YGa3 in Pm-3m by PET-MAD-S 1.6 (machine-learned potential) => lowest optical phonon frequency at Γ (imaginary shown as negative) 58.45 cm^-1
Y3Sc2InN6 in P3m1 by PBEsol => lowest optical phonon frequency at Γ (imaginary shown as negative) 76.42 cm^-1
BaIrRh2In4 in R-3m by PET-OMat-S (machine-learned potential) => lowest optical phonon frequency at Γ (imaginary shown as negative) 59.69 cm^-1
LiAlS2O8 in C2/m by r2SCAN => lowest optical phonon frequency at Γ (imaginary shown as negative) 65.90 cm^-1, ⟨ε∞⟩ 2.508, n_avg (long-wavelength limit, mean over directions) 1.584
Ga3AlBP5 in Imm2 by GFN1-xTB (tight binding) => lowest optical phonon frequency at Γ (imaginary shown as negative) 68.67 cm^-1
alpha-PtO2 in P63mc by rev-vdW-DF2 => lowest optical phonon frequency at Γ (imaginary shown as negative) 31.12 cm^-1, κl,avg (300 K) 250.7 W/(m K), lattice thermal conductivity κ⊥ (normal to c) at 300 K 374.3 W/(m K), mean κ_lat of the monoisotopic crystal at T = 300 K 267.6 W/(m K)
CuAl2-type AgIn2, (110) biaxial strain, ε = -3% by HISS => lowest optical phonon frequency at Γ (imaginary shown as negative) 50.15 cm^-1
TaZr2S6 in P-3m1 by rVV10 => lowest optical phonon frequency at Γ (imaginary shown as negative) 23.91 cm^-1